Ta2Cr3Si (P63/mmc, no. 194) | r2SCAN | bulk modulus 256 GPa
NaLi2CuBr4 (I-42m, no. 121) | r2SCAN + spin-orbit coupling | valence spin splitting 0.00 meV | conduction spin splitting 0.00 meV
PrV2Al20 (Fd-3m, no. 227) | r2SCAN | electrons per atom (filled shells, Pr 5d) 2.8 | band centre from the Fermi level (filled shells, Pr 5d) -3.16 eV | electrons per atom (filled shells, V 3d) 4.3 | band centre from the Fermi level (filled shells, V 3d) -2.14 eV | electrons per atom (filled shells, Al 3p) 2.1 | band centre from the Fermi level (filled shells, Al 3p) -4.30 eV
GdSb2O4I (P4/mmm, no. 123) | r2SCAN | magnetic moment 0.0 μB/atom
a-SrTiO3, F interstitial defect, site-to-site average | HSE06 (remark: this method failed its lab check; a learned potential made the glass) | transition level above valence band (0/-1) 1.09 eV | transition level below conduction band (0/-1) 3.72 eV
Sr3Bi3O7 (P21/m), (100) surface, slab: large | the study of adsorption in HSE06+D4 (starting from r2SCAN's structures) | adsorption energy of H by HSE06+D4 0.19 eV
La4O4Se3 (Amm2, no. 38), T = 600 K | r2SCAN | median speed (heat carriers along the worst direction) 1.8 km/s | median lifetime (heat carriers along the worst direction) 10 ps
K3AuGe4 (Pmmn) | r2SCAN | magnetic moment 0.0 μB/atom